Calculated properties

## V6O11 [P-1]
r2SCAN+U results
magnetization: 0.54 T

## Zr-Mn-Zn compound Zr₂MnZn [#123]
r2SCAN meta-GGA results
magnetization: 0.29 T
P(E_F): -39 %

## sodium magnesium neptunium chloride NaMgNpCl₆ [#163]
r2SCAN+U results
magnetization: 0.19 T

## RbK3Pd2P2 [Pm]
r2SCAN+rVV10 results
magnetization: 0.057 T
P(E_F): -40 %

## niobium vanadium selenide NbVSe₅ [#11]
r2SCAN+rVV10 results
magnetization: 0.13 T
P(E_F): 61 %

## rubidium lead plutonium bromide Rb₂PbPuBr₈ [#10]
r2SCAN+rVV10 results
magnetization: 0.099 T

## bismuth nickel vanadium oxide BiNiV₂O₈ [#164]
r2SCAN+U results
magnetization: 0.21 T

## Mg30NiMnO32 [P4/mmm]
r2SCAN+U results
magnetization: 0.058 T